First-principles data

1. HfSiSe in P4/nmm, neutral Si vacancy, Si-rich: r²SCAN E_f 2.16 eV
2. SrCuCr2O8 in No. 2: HSE computed minimum direct band gap 3.16 eV
3. Fr3Mg2F7 in No. 139: r²SCAN basal-plane hole effective mass 1.9 mₑ
4. ordered CuGa0.5Al0.5SeS(11-1) surface in No. 5, terminated by Cu over Se, from the bulk band edges: HSE surface ionisation energy 5.93 eV